Calculated properties

K5Te3 (space group I4/m)
functional: r2SCAN+rVV10, averaged at 300 K
direction-averaged hole mass: 4.28 m0

K₃Ba₂Bi₃ (space group I4̄2m, tetragonal), temperature: 300
functional: Boltzmann equation in PET-MAD, on a structure that the potential relaxed and DFT didn't
ratio of coherences' conductivity κ_C to total lattice thermal conductivity at 300 K (Boltzmann equation, machine-learned force field): 30 %
proportion of heat-carrying phonon scattering due to 4-phonon interactions at 300 K (Peierls-Boltzmann equation, machine-learning force field): 18 %
Λ at κ_cum/κ_L = 0.5 (MLP-based phonon BTE, 300 K): 13.9 nm

Nb₆PdHg (space group Pm3̄, cubic), wavelength: 633, thickness: 10
functional: DFT-r2SCAN
minimum ħω_p over polarizations: 3.65 eV
633 nm reflectivity: 64 %
−ε_1/ε_2 at 633 nm: 0.22
L*: 84
a* (CIE 1976 L*a*b*): 0.00
color coordinate b*: 0.00

SnSi2Ge3 (space group Cmc21)
functional: PET-OMat-S (machine-learned potential)
bulk elastic modulus: 62 GPa

BaTi₃S₆ (space group P3̄1m, trigonal), (101̄1) surface plane
functional: DFT-PBE
surface energy γ: 0.5 J m-2

BiGeSbO₆ (space group P312, trigonal)
functional: DFT-HSE06
calculated E_gap: 3.8 eV

hexagonal Lu(OH)₃
functional: DFT-r2SCAN
mass per unit volume: 6.54 g cm⁻³
energy relative to competing phases: 11 meV/atom
cohesive energy per atom: 4.90 eV/atom

YTeSe (space group Immm)
functional: r2SCAN+rVV10, for the best-conducting or the mean polarisation
photon energy at which the imaginary part of the interband dielectric function reaches 1 (highest-conductivity polarization or polarization average): 0.37 eV
lowest plasmon energy ħω_p (highest-conductivity or averaged polarization): 2.49 eV

ordered Al₀.₅Ga₀.₅Sb (space group P4̄m2, tetragonal)
functional: PET-OMAD-S (machine-learned potential)
mean atomic volume: 29 A^3/atom

NaMg₃InS₅ (space group C2/m, monoclinic)
functional: DFT-r2SCAN
mass per unit volume: 3.28 g cm⁻³
energy relative to competing phases: 33 meV/atom
cohesive energy per atom: 3.75 eV/atom

ZrO(SO₄) (space group Cmc2₁, orthorhombic)
functional: r2SCAN+D4
net spin moment: 0.0 Bohr magnetons per atom

Ca₂PCl (space group R3̄m, rhombohedral)
functional: DFT-PBEsol
lowest optical-branch frequency at the BZ center (negative for an imaginary mode): 95.19 cm^-1
mean high-frequency relative permittivity: 5.747
directionally averaged lattice thermal conductivity κ_L at 300 K: 2.414 W/(m K)
in-plane (⊥ c) lattice thermal conductivity at 300 K: 2.815 W/(m K)
κ_L along the c axis at 300 K: 1.612 W/(m K)
direction-averaged lattice contribution to the thermal conductivity at 300 K with every element isotopically pure: 2.457 W/(m K)